Formula; Symmetry; Functional; Result; observed
Xe; P63/mmc; G0W0+BSE; "E_B of the lowest-lying direct exciton 1.584 eV; lowest bright exciton energy 7.848 eV; refractive index at 589 nm including excitonic effects 1.492"; Xe (solid, Fm-3m): exciton binding energy 1 eV (single crystal, n=1 Frenkel exciton), refractive index 1.49 (at 488 nm, 60 K)
a-SiAlOx (Si:Al = 86:14); -; a learned potential; "mass density 2.229 g/cm3; atomic number density 66.889 atoms/nm³; cation coordination number (average) 4.002"; -